When NiAs-type MgTe in #194 is calculated with PET-OMat-S (machine-learned potential), the unit cell volume (4 atoms) is 106.7 Å³ and the volume per atom is 26.67 Å³.
We ran r2SCAN on Fe4Pt5Ag in P4/mmm and found that its cell volume is 143.8 Å³, its number of atoms in the cell is 10 and its volume per atom is 14.38 Å³.